[r²SCAN] Mn3Ni9In3Al (space group Pm-3m): lowest energy change on exchanging the positions of two dissimilar atoms = -0.17 eV
[r2SCAN+rVV10] CaIr2B2 (space group Fddd), elements: metals: lowest energy change on exchanging the positions of two dissimilar atoms = 3.62 eV